DFT results

compound	space group	method	remark	result
Ba2PbSnO6	C2/m	GGA-PBE	-	cell volume V (20 atoms) 312.7 Å³; volume per atom 15.63 Å³
L12 Pt₃Ti	Pm-3m, No. 221	r²SCAN	-	unit cell volume 60.28 Å³; number of formula units Z 1; volume per atom 15.07 Å³
GaFrSSe	P-1, No. 2	HSE	-	cell volume V (Z = 2) 281.1 Å³
GaAg₃Mg₄	P4/mmm, No. 123	r²SCAN+rVV10	-	conventional cell volume (8 atoms) 143.3 Å³; volume per atom 17.91 Å³
Ir₅V₃C₂	P4/mbm, No. 127	GGA-PBE	-	conventional cell volume (Z = 2) 254.6 Å³
C15 Al₂U	-	r²SCAN	doubtful	unit cell volume 456.3 Å³; number of atoms in the cell 24; volume per atom 19.01 Å³
Cd₃SSe₂	R3, No. 146	PET-OMAD-S (machine-learned potential)	-	volume of the unit cell (hexagonal axes, 36 atoms) 970.9 Å³
MgTi₄C₂P	P-6m2, No. 187	HISS	-	unit cell volume 110.1 Å³; number of atoms in the cell 8
AlGaN₂	P3m1, No. 156	r²SCAN	-	unit cell volume 43.60 Å³; number of formula units Z 1
ThCu2As2	P-3m1	TM	-	unit-cell volume (5 atoms) 96.05 Å³; volume per atom 19.21 Å³
Cu₄Ta₃	I4/mmm, No. 139	MS-B86bl	-	cell volume (14 atoms) 199.6 Å³; volume per atom 14.26 Å³
CdNaOF	P4/mmm, No. 123	r²SCAN	-	unit cell volume (4 atoms) 50.96 Å³; volume per atom 12.74 Å³
SnSiC₂	P6₃mc, No. 186	PET-OMat-S (machine-learned potential)	-	conventional cell volume 107.0 Å³; number of atoms in the cell 8; volume per atom 13.37 Å³
Ga₂In₃P₄As	Imm2, No. 44	r²SCAN+rVV10	-	volume of the unit cell 474.5 Å³; number of formula units Z 2
VCuCa₂F₁₀	P-1, No. 2	PBE+U	-	unit cell volume 224.1 Å³; number of atoms in the cell 14
PbZnSe₂	P4/mmm, No. 123	r²SCAN	-	unit cell volume 98.22 Å³; number of formula units Z 1